1. orthorhombic Ti₂TaVGe₂ (space group Immm, No. 71): HSE06 hybrid DFT theoretical bandgap 0.0 eV
2. MnTi7O16 (space group P-1): HSE06 hybrid DFT theoretical bandgap 3.1 eV